Formula & Space group & Case & Method & Result & observed \\
\hline
CsLiSnF$_6$ & F-43m, No. 216 & - & r2SCAN+rVV10 & net moment 0.00 μB/atom & - \\
Y$_2$Cu$_2$Cd & P4/mbm, No. 127 & - & DFT (r2SCAN) & width of the hyperbolic range of photon energy 0.00 eV; chroma C* 10; lightness L* 75; redness a* 8; yellowness b* 7; least plasma energy over polarisations 4.01 eV & - \\
hcp yttrium & - & at a pressure of 1.5 GPa & DFT (PBEsol) & lattice constant a 3.554 Å; lattice constant c 5.541 Å; density 4.872 g/cm³; mean distance to the nearest neighbour 3.448 Å; shortest distance from Y to its first shell of neighbours 3.448 Å; longest distance from Y to its first shell of neighbours 3.554 Å & Y (hcp, P63/mmc) at ambient pressure: density = 4.472 g/cm³ (298 K); Y (α, P63/mmc) at ambient pressure: a = 3.647, c = 5.731 Å \\
CaB$_2$C$_2$ & I4/mcm, No. 140 & spin polarization neglected & DFT (r2SCAN) & energy of formation -0.43 eV/atom & - \\